DFT results

When ThRhGa (P-62m) is calculated with PBEsol + spin-orbit coupling, the Tc with μ* = 0.10 is 0.44 K and the Tc with μ* = 0.16 is 0.00 K.
When Ba2IrAu3Sn4 (No. 115) is calculated with DFT (r2SCAN), the mean atomic volume is 25.6 A^3/atom.
When YMnFeB2 (I-4m2) is calculated with DFT (r2SCAN), the average net Bader charge per Y atom is 1.77 e, the average net Bader charge per Mn atom is 0.39 e, the average net Bader charge per Fe atom is 0.09 e and the average net Bader charge per B atom is -1.13 e.
When 3R-WS2 (No. 160) (+1% [11-20] uniaxial strain, lateral dimensions fixed) is calculated with HSE06+D3(BJ), the calculated bandgap is 1.52 eV. As measured, unstrained WS2 (3R, R3m) has an optical gap of 2.07 eV.
We ran DFT (r2SCAN) on MgTi3N4 (No. 65) and found that its modulus of rigidity (G) is 199 GPa and its elastic modulus (E) is 477 GPa.
When a Sc_{Hf} center in rutile HfO2 (No. 136) is calculated with r²SCAN with HSE06 band edges (remark: further charges may be stable), the emission FWHM at room temperature for electron capture in charge state 0 is 0.68 eV.
We ran DFT (r2SCAN) on Al_{Si}–H_{i} in β-Si3N4 and found that its metastable acceptor level (0/-) above E_v is 4.03 eV and its metastable double acceptor level (-/2-) above E_v is 2.68 eV.
We ran DFT (PBEsol) on BaMgBi2O5 (No. 71) and found that its E_f is -1.91 eV atom⁻¹.
We ran DFT (r2SCAN) on Ca3Co4Ge4 (I-43m) and found that its Co quadrupolar coupling constant C_Q (absolute value) is 5.93 MHz, its highest nuclear quadrupole resonance frequency of cobalt is 1.27 MHz, its principal component of the electric field gradient at the germanium site is -11.7 ×10²¹ V/m², its electric field gradient asymmetry η at the germanium nucleus is 0.00, its Ge quadrupolar coupling constant C_Q (absolute value) is 55.5 MHz and its highest nuclear quadrupole resonance frequency of germanium is 9.25 MHz.
We ran r²SCAN+rVV10 with HSE06 band edges on the BAs(111)B [F-43m]/InSe(0001) [P6_3/mmc] heterojunction and found that its E_v(BAs) - E_v(InSe) is 0.46 eV and its E_c(BAs) - E_c(InSe) is 1.09 eV.
We ran r²SCAN+rVV10 on Mn(SeO4)2 (No. 12) and found that its mean Mn spin moment together with the spin it induces in its surroundings is 3 μ_B.
When Ba3Al10TiO20 (C2/m) is calculated with DFT (r2SCAN), the rms vibrational amplitude of barium along a single axis at T = 0 K is 0.038 Å, the rms vibrational amplitude of aluminum along a single axis at T = 0 K is 0.043 Å, the rms vibrational amplitude of titanium along a single axis at T = 0 K is 0.039 Å and the rms vibrational amplitude of oxygen along a single axis at T = 0 K is 0.055 Å.